Compound  Space group  Method  Remark  Result
InPbSb  P63mc  MACE-MPA-0 (machine-learned potential)  -  unit-cell volume (6 atoms) 196.6 Å³; volume per atom 32.77 Å³
monoclinic lithium strontium plutonium nitride (Li2Sr2PuN4)  C2/m  r2SCAN meta-GGA  -  unit-cell volume (Z = 2) 239.2 Å³
hexagonal Ga2NP  P-6m2  DFT-LDA  doubtful: it relaxed to a cell whose proportions differ from the given one's by over 8%  unit-cell volume 63.83 Å³; number of formula units Z 1
3R-NbS2  -  rVV10  -  unit-cell volume (hexagonal axes, Z = 3) 180.1 Å³
orthorhombic intermetallic Pt3Cd3Ga2  Pmm2  optB86b-vdW  -  unit-cell volume (Z = 1) 144.5 Å³; volume per atom 18.06 Å³
tetragonal intermetallic Hf4Ru5Sn  P4/mmm  DFT (PBEsol)  -  unit-cell volume 164.5 Å³; number of atoms in the cell 10
tetragonal calcium rhodium silver nitride (Ca2RhAgN)  P4/mmm  DFT-LDA  -  unit-cell volume 89.86 Å³; number of formula units Z 1
trigonal hafnium tungsten niobium carbide (HfWNbC3)  P3m1  MS2  -  unit-cell volume (6 atoms) 66.90 Å³
rhombohedral Hg4SnSe2Te3  R3m  r2SCAN meta-GGA  -  unit-cell volume (hexagonal axes, Z = 3) 813.2 Å³
orthorhombic intermetallic YZrCu2  Amm2  DFT (PBEsol)  -  unit-cell volume (8 atoms) 149.3 Å³; volume per atom 18.66 Å³
GeSi2O6  C222  r2SCAN meta-GGA  -  unit-cell volume 261.4 Å³; number of atoms in the cell 18; volume per atom 14.52 Å³
cubic intermetallic AlMo2Mn  F-43m  DFT (PBEsol)  not the ground state  unit-cell volume (16 atoms) 224.2 Å³
monoclinic W2MoGeSi5  Cm  MACE-MPA-0 (machine-learned potential)  -  unit-cell volume 248.2 Å³; number of formula units Z 2
rhombohedral cobalt nickel silicide (Co2Ni3Si10)  R-3m  DFT (PBEsol)  -  unit-cell volume (hexagonal axes) 571.2 Å³; number of formula units Z 3
orthorhombic terbium manganese oxide (TbMnO3)  Pnma  LAK  -  unit-cell volume (20 atoms) 234.6 Å³
tetragonal indium gallium nitride (In2GaN3)  I-4m2  r2SCAN meta-GGA  -  unit-cell volume 169.7 Å³; number of formula units Z 2
tetragonal intermetallic Pd9NiAg2  P4/mmm  EAM (force field)  -  unit-cell volume 177.5 Å³; number of formula units Z 1; volume per atom 14.80 Å³
cubic intermetallic LiCoPd2  Fm-3m  r2SCAN meta-GGA  -  unit-cell volume (16 atoms) 213.1 Å³
orthorhombic intermetallic Ta3Co  Cmcm  PET-OMat-S (machine-learned potential)  -  unit-cell volume 260.8 Å³; number of atoms in the cell 16
tetragonal intermetallic MnPd8  I4/mmm  DFT (PBEsol)  -  unit-cell volume 259.8 Å³; number of formula units Z 2
monoclinic rubidium silver neodymium chloride (RbAgNdCl5)  C2/c  r2SCAN+rVV10  -  unit-cell volume 997.1 Å³; number of atoms in the cell 32; volume per atom 31.16 Å³
cubic Sn4SeS3  Pm-3m  DFT-LDA  -  unit-cell volume (8 atoms) 190.4 Å³
rhombohedral intermetallic Co2PtSn4  R-3m  r2SCAN meta-GGA  -  unit-cell volume (hexagonal axes, 21 atoms) 396.3 Å³
DyNiGa2  Cmcm  r2SCAN meta-GGA  -  unit-cell volume (16 atoms) 271.4 Å³